Computed values

formula & space group & system & functional & remark & result \\
\hline
monoclinic Rb$_{5}$Hf$_{2}$F$_{13}$ & C2/m, #12 & - & r2SCAN & - & V$_{zz}$(Hf) 13.3 ×10²¹ V/m²; EFG asymmetry parameter η at the Hf site 0.85; magnitude of the Hf quadrupole coupling constant 1085 MHz; highest Hf NQR frequency 215 MHz \\
rhombohedral CaZrBi$_{2}$ & R$\bar{3}$m, #166 & - & r2SCAN+rVV10 & - & imaginary part of the dielectric constant due to interband transitions at 0.5 eV 5.5; imaginary part of the dielectric constant due to interband transitions at 0.75 eV 20; imaginary part of the dielectric constant due to interband transitions at 1 eV 24; imaginary part of the dielectric constant due to interband transitions at 1.25 eV 24; imaginary part of the dielectric constant due to interband transitions at 1.5 eV 16; imaginary part of the dielectric constant due to interband transitions at 2 eV 7.9 \\
tetragonal WMn$_{2}$Pt$_{9}$ & P4/mmm, #123 & - & r2SCAN & - & modulus of rigidity 100 GPa; Young's modulus (Y) 264 GPa; Poisson's ratio σ 0.32; ρ 18.8 g cm⁻³; bulk modulus 244 GPa; universal anisotropic index 0.33 \\
rhombohedral AcGaF$_{6}$ & R$\bar{3}$m, #166 & at 8 GPa & PBEsol & - & static dielectric constant ε$_{0}$ 10.6 \\
orthorhombic perovskite YInO$_{3}$(121) surface & - & terminated by O over 2 O & r2SCAN & - & surface energy 1.25 J m-2 \\
a-Al$_{2}$O$_{3}$-HfO$_{2}$-SrO (19.7 mol% HfO$_{2}$ and 16.4 mol% SrO, balance Al$_{2}$O$_{3}$) & - & - & r2SCAN+rVV10 & a learned potential made the glass; this method failed its lab check; its conductivities tend to be low & Allen-Feldman thermal conductivity at 600 K 1.25 W/m-K \\
cubic AgPt$_{2}$Se$_{4}$ & Fd$\bar{3}$m, #227 & - & r2SCAN & - & bare conduction-electron plasma energy E$_{p}$ 2.86 eV; energy of the lowest-lying plasmon 18.90 eV; opaque-surface solar absorptance α$_{sol}$ 58 %; daylight transmittance of a 10 nm film 34 %; average interband ε₂ between 800 and 2500 nm 8.5 \\
beta-Si$_{3}$N$_{4}$ & - & nearest-neighbor C$_\text{N}$–O$_\text{i}$ pair & PBE0 & - & (2+/+) CTL above the VBM 0.99 eV; (+/0) CTL above the VBM 1.66 eV; (0/-) CTL above the VBM 1.81 eV \\
rhombohedral ScInAl$_{2}$N$_{4}$ & R3m, #160 & +1% biaxial strain in the (0001) plane & r2SCAN & - & out-of-plane strain normal to (0001) -0.354 % \\
trigonal Zr$_{3}$S$_{2}$Se$_{4}$ & P3m1, #156 & on the lattice of Ti3S2Se4 & optB88-vdW & - & theoretical band gap 0.00 eV \\
triclinic Mg$_{4}$SiGe$_{3}$P$_{2}$As$_{6}$ & P1, #1 & - & PET-OMAD-S (machine-learned potential) & - & VRH shear modulus G 25.84 GPa; Hill-averaged Young's modulus 67.60 GPa; highest phonon frequency at q = 0 for the cell used in the calculation 438.1 cm⁻¹; ΔH$_{mix}$ relative to Mg$_{2}$Si$_{2}$PAs$_{3}$ (C2) and Mg$_{2}$Ge$_{2}$PAs$_{3}$ (C2) 0.498 meV atom⁻¹; ν$_{VRH}$ 0.308; longitudinal sound velocity v$_{l}$ (polycrystalline) 4.979 km/s \\
cubic NiPdGaAl & F$\bar{4}$3m, #216 & - & r2SCAN & - & density of states at the Fermi level 0.36 per eV per atom \\